Dy<sub>2</sub>TeSe<sub>2</sub> [#71] by HSE06 => volume 32.1 Å³ per atom
KCmTe<sub>2</sub> [#166] by HSE06 => calculated band gap 1.98 eV
Ag(111) contact to single-layer WS<sub>2</sub> by r2SCAN+rVV10 => unrelaxed work of separation 0.635 J/m², spacing 2.759 Å, work function of the contact 4.582 eV, change of vacuum level on adding the sheet -0.313 eV
MgZn<sub>2</sub>S<sub>3</sub> [#157] by r2SCAN => calculated band gap 3.01 eV
In<sub>2</sub>AlAsSe<sub>3</sub> [#8] by r2SCAN+rVV10 => hole mass (along b) 0.34 m_e, hole mass (at 2° from c) 2.7 m_e, hole mass (at 2° from the normal to the bc plane) 9.8 m_e
ZrSi<sub>4</sub> [#63] by r2SCAN => calculated band gap 0.00 eV
Cs<sub>2</sub>LiAl<sub>3</sub>F<sub>12</sub> [#166] by r2SCAN => strongest Raman line 546 cm-1, strongest Raman line percent of area 59, strongest Raman line efficiency 7.0 ×10⁻⁹ per cm per sr, total Raman efficiency 12 ×10⁻⁹ per cm per sr, mean electronic permittivity 2.07
Ca<sub>2</sub>Cu<sub>3</sub>AgAl<sub>4</sub> [#115] by r2SCAN => absorption of a small sphere in water (400 to 700 nm) 30 μm²/μm³, absorption of a small sphere in water (700 to 1350 nm) 3.4 μm²/μm³
V2N [P42/mnm] by HSE06 => density of states within about 0.2 eV of the Fermi level 0.590 states/eV per atom
BeMgCd<sub>2</sub>Te<sub>2</sub>Se<sub>2</sub> [#35] by r2SCAN-L => mean electron mass 0.17 electron masses
TiAu<sub>4</sub>In [#47] by r2SCAN => Curie Weiss temperature 137 K
ordered PbCd<sub>2</sub>Se<sub>1.5</sub>Te<sub>1.5</sub> [#8], pressure: 3 GPa by PBEsol+D3(BJ) => hole mass (harmonic mean over directions) 0.616 m_e
Li2ZnSc2Se4S [Cm] by PBEsol => mean electronic relative permittivity 5.586, long-wavelength refractive index (mean over directions) 2.363
Si<sub>2</sub>BP [#122], conduction electrons by r2SCAN + SOC (remark: The undoped crystal's own electrons and holes change the coefficient by 10 μV/K or more up to 10¹⁸ per cm³ at 600 K and up to 10¹⁹ at 900 K, and the second set's often at heavier doping and lower temperature too. Those values hang on the gap, and on giving electrons and holes the same relaxation time. r2SCAN usually makes a gap too narrow. HSE06 gives these bands a gap of 0.93 eV) => Seebeck coefficient at 300 K (doping 1e+18 per cm³) -448 μV/K, Seebeck coefficient at 300 K (doping 1e+19 per cm³) -258 μV/K, Seebeck coefficient at 300 K (doping 1e+20 per cm³) -108 μV/K, Seebeck coefficient at 300 K (doping 1e+21 per cm³) -27 μV/K
Ca2Mn2Si4O11(OH)4·2H2O [C2] by r2SCAN+U => shear modulus 45.2 GPa, Young's modulus 114 GPa, Poisson ratio 0.26, density 2.87 g/cm³, hydrostatic bulk modulus 75.9 GPa, universal anisotropy index 0.40 [measured: Ca2Mn2Si4O11(OH)4(H2O)2 (ruizite): density 2.89 g/cm³ (calculated from X-ray cell)]
Ba<sub>2</sub>Ga<sub>2</sub>As<sub>2</sub>P [#12] by r2SCAN+rVV10 => states at the Fermi level 0.15 per eV per atom
Ge<sub>4</sub>Se<sub>9</sub> [#29] by r2SCAN+rVV10 => electrons per atom (filled shells, Ge 4s) 1.3, band centre from the valence band top (filled shells, Ge 4s) -9.41 eV, electrons per atom (filled shells, Ge 4p) 2.3, electrons per atom (filled shells, Se 4p) 4.3, band centre from the valence band top (filled shells, Se 4p) -2.29 eV
Ba<sub>2</sub>MgIn<sub>4</sub>Al<sub>3</sub> [#115] by r2SCAN => permittivity at 633 nm (ε1) 0.63, permittivity at 633 nm (ε2) 28
Y<sub>3</sub>InO [#129] by r2SCAN (remark: metallic, and in good metals electrons carry most of the heat) => bulk over shear modulus 2.44, longitudinal sound speed 4.53 km/s, transverse sound speed 2.33 km/s, mean sound speed 2.61 km/s, Debye temperature 272 K, minimum lattice thermal conductivity 0.62 W/(m K)
NiAs(10-10) [P6<sub>3</sub>/mmc] on an AlAs(110) [F-43m] substrate by r2SCAN+rVV10 (remark: this method failed a lab check: work of separation) => work of separation 0.86 J/m²
Zr<sub>2</sub>Ni<sub>2</sub>InSb [#122] by r2SCAN => calculated least direct gap 0.60 eV, calculated band gap with spin-orbit coupling 0.60 eV
BaNi<sub>3</sub> [#166], -1% uniaxial strain parallel to [0001] by PBEsol => lowest optical phonon at the zone centre (negative if imaginary) 48.80 cm⁻¹
LaSbO [#139] by r2SCAN => unscreened plasma energy of free electrons 5.43 eV, least unscreened plasma energy over polarisations 0.82 eV, lowest plasmon 13.41 eV, plasmonic quality −ε1/ε2 at 633 nm 1.6, sunlight absorbed by an opaque piece 42 %
CuCo<sub>2</sub>F<sub>9</sub> [#5] by r2SCAN+U and HSE06 => static permittivity 7.7
ZrMnAu<sub>4</sub> [#123] by r2SCAN => calculated band gap 0.00 eV
Sc<sub>5</sub>Co<sub>2</sub>Zn [#140] by r2SCAN => volume 18.7 Å³ per atom
CrRhAs [#189], ↑↑↓ by LDA => net moment 0.28 μB per atom
Na<sub>5</sub>Tb<sub>4</sub>Si<sub>4</sub>O<sub>16</sub>F [#82] by r2SCAN => energy of formation -3.21 eV per atom
HgSn<sub>2</sub>Br<sub>4</sub> [#9] by r2SCAN+rVV10 => electrons per atom (filled shells, Hg 5d) 10, band centre from the valence band top (filled shells, Hg 5d) -5.67 eV, electrons per atom (filled shells, Sn 5s) 2.0, band centre from the valence band top (filled shells, Sn 5s) -5.51 eV, electrons per atom (filled shells, Sn 5p) 1.6, electrons per atom (filled shells, Br 4p) 5.4
IrAg<sub>2</sub>CuAl<sub>4</sub> [#156], gold atom occupying an iridium lattice site, 1 out of 4 by HSE03 => density of states within about 0.4 eV of the Fermi level 0.191 states/eV per atom
BaMg<sub>9</sub>Al<sub>3</sub> [#12] by r2SCAN => energy of formation -0.08 eV per atom
NaLi<sub>2</sub>SiF<sub>8</sub> [#10] by r2SCAN shifted to the HSE06 gap => refractive index at long wavelengths 1.40, electronic permittivity 1.96, refractive index at 589 nm 1.41, birefringence at long wavelengths 0.165, birefringence at 589 nm 0.191, Abbe number 36